* NaSr2Y3Ag3Te9 in Pnma: r²SCAN total spin moment per formula unit 0.00 μB
* Mn₃FeAu₂C₂ in #6: r²SCAN (remark: another spin order may be lower) magnetic moment 10.29 μB/formula unit
* CsAuSe₃ in #15: vdW-DF3-opt2 net magnetic moment per formula unit 0.00 μB
* ErCu₂Ge₂ in #139: r²SCAN (remark: 4f moments left out) net moment per formula unit 0.00 μB